Task: estimate the r2SCAN result for ScRu3Ga2 (P-3m1).
Answer: mean net atomic charge of Sc from Bader analysis 1.52 e, mean net atomic charge of Ru from Bader analysis -0.70 e and mean net atomic charge of Ga from Bader analysis 0.30 e